1. CsKF3 (space group P21/m): r2SCAN heat of formation -2.36 eV atom⁻¹
2. FeC6H2O4N2·2H2O(110) (space group P-1), terminated by 2 H over O and FeC6H2O4N2: r²SCAN+rVV10 surface energy per unit area 0.34 J m-2
3. I-42d MgGeP2(100) on Imma BaPbO3(011): r²SCAN+rVV10 with HSE06 band edges valence band offset Ev(film) − Ev(substrate) -0.13 eV, conduction band offset Ec(film) − Ec(substrate) 1.44 eV
4. orthorhombic LaInO3 (space group Pnma), In vacancy, in the growth that favours it most: r²SCAN with HSE06 band edges energy of formation for net charge -3 with the electron chemical potential at the VBM 8.69 eV
5. Y3RhIn3Sn2 (space group P-62m): r2SCAN calculated band gap 0.00 eV
6. CsSmCdSe3 (cesium samarium cadmium selenide) (space group Cmcm): r²SCAN+rVV10 elastic constant C11 62.8 GPa, elastic constant C12 15.4 GPa, elastic constant C13 13.4 GPa, elastic constant C22 33.2 GPa, elastic constant C23 10.2 GPa, elastic constant C33 78.0 GPa
7. RbSbS2 (space group P-1), Sb on S's site, site 2i at 0.29 0.38 0.62, in the growth that favours it most: r²SCAN+rVV10 with HSE06 band edges formation energy ΔEf with the Fermi level at the center of the bandgap 1.51 eV
8. La3Ni2Ge2 (space group Immm): r2SCAN D_calc 6.81 g/cm³, energy above the convex hull of competing phases 38 meV atom⁻¹, cohesive energy per atom 4.81 eV atom⁻¹, DOS(EF) 0.81 per eV per atom
9. AgLaBaTeS2 (space group Cmcm): r²SCAN and r²SCAN+rVV10 ion-clamped dielectric constant 5.90, ε_ion 8.17, real part of the refractive index 2.43, Δn 0.200, normal-incidence reflectivity from ε∞ 0.174, electronic polarisability 26.9 Å³ per formula unit
10. W2MoAl4Ge2 (tungsten molybdenum aluminum germanide) (space group C2): r2SCAN average Bader volume of W 22.8 Å3, average Bader volume of Mo 22.6 Å3, average Bader volume of Al 8.0 Å3, average Bader volume of Ge 17.6 Å3
11. Cr2Te2Se (space group R-3m): r²SCAN+rVV10 hole effective mass in the ab plane 1.4 m₀, hole effective mass along [001] 0.25 m₀
12. tin selenide, 2D sheet, under an in-plane biaxial strain of +6%: WC ionization energy 4.97 eV
13. SnGeCO6 (space group P312): SOGGA11 minimum optical phonon frequency ω_min at the Γ point (imaginary modes negative) -471.8 cm^-1
14. C15H11NO2 (space group P21): r²SCAN+rVV10 E_above_hull 210 meV atom⁻¹, cohesive energy per atom 5.34 eV atom⁻¹, D_calc 1.44 g/cm³
15. SnCdBa8Sb6O24 (space group I-4m2): r²SCAN+rVV10 calculated band gap 0.88 eV
16. intermetallic HfIrPdZn (space group I-4m2): r2SCAN Hf 5d PDOS per atom integrated over occupied states 3.1, occupied Hf 5d band centre relative to EF -3.27 eV, Ir 5d PDOS per atom integrated over occupied states 8.2, occupied Ir 5d band centre relative to EF -2.92 eV, Pd 4d PDOS per atom integrated over occupied states 9.2, occupied Pd 4d band centre relative to EF -3.94 eV
17. Be16BC7 (space group Fm-3m): r2SCAN total magnetic moment per atom 0.00 Bohr magnetons per atom
18. Mn4Ge2CN (space group P-3m1): r2SCAN dNN(Mn–C) 2.04 angstrom, dNN(Mn–N) 2.07 angstrom, dNN(Mn–Ge) 2.62 angstrom
19. HBr3 (space group P-1): r²SCAN+rVV10 effective mass mn* for electrons 2° away from [1−10] 0.15 m₀, effective mass mn* for electrons 20° away from [110] 7.1 m₀, electron effective mass at 12° from c* 21 m₀
20. intermetallic Pd2AuAl (space group P4/mmm): PBEsol heat of formation -0.63 eV atom⁻¹
21. bismuth disulfide (space group C2/m), electron self-trapping: r²SCAN+rVV10 (remark: no self-trapped carrier was found) energy gain of the trapped state over the delocalized state 0.00 eV
22. Ca2TaN3 (calcium tantalum nitride) (space group Cmc21): r2SCAN hole effective mass along [001] 2.6 m₀, m*h,a 5.1 m₀, b-axis hole mass mh,b 9.7 m₀
23. intermetallic Pd3Al (space group Pm-3m): RPA on RPBE's orbitals, for r²SCAN's lowest face RPA surface energy 1.75 J m-2
24. intermetallic Sc2ZrRh3 (space group Cmmm): r2SCAN bulk modulus K 153 GPa
25. intermetallic Sr2InBi5 (space group I4/mmm), Fmmm input geometry: r2SCAN average volume per atom 31.9 A^3/atom
26. Y8PtP3Te4 (space group R-3m): r²SCAN+rVV10 Y 4d PDOS per atom integrated over occupied states 2.1, Pt 5d PDOS per atom integrated over occupied states 9.0, occupied Pt 5d band centre relative to EF -3.70 eV, P 3p PDOS per atom integrated over occupied states 4.0, occupied P 3p band centre relative to EF -3.18 eV, Te 5s PDOS per atom integrated over occupied states 1.6
27. C20H36N2O4 (space group P-1): r²SCAN+rVV10 shifted to the HSE06 gap n(0) 1.59, ion-clamped dielectric constant 2.53, n(589 nm) 1.61, double refraction at long wavelengths 0.142, refractive-index anisotropy at 589 nm 0.154, Abbe number Vd 50
28. Nb3Cr3C2N4 (space group P3m1): HSE06 N(E) within ~0.4 eV of EF 0.296 states/eV per atom, spin polarization P close to the Fermi level 18.02 %, largest local spin magnetic moment μ_spin 2.679 Bohr magnetons
29. Zn0.875Pt0.125O (space group P63mc), random substitutional alloy: r2SCAN (remark: The cell didn't keep the structure that is given, since its atoms moved up to 1.1 Å from their sites, so its values are those of a distorted form) heat of formation -1.36 eV atom⁻¹
30. Bi3CuO6 (bismuth copper oxide) (space group P2/m): r2SCAN average Bader volume of Bi 17.9 Å3, average Bader volume of Cu 11.8 Å3, average Bader volume of O 13.4 Å3
31. Ca6MnO8 (calcium manganese oxide) (space group Fm-3m): r²SCAN+U total magnetic moment per atom 0.00 Bohr magnetons per atom
32. intermetallic ZnAl2 (space group Pnma): r2SCAN interband ε2 at 3 eV 8.8, interband ε2 at 5 eV 1.4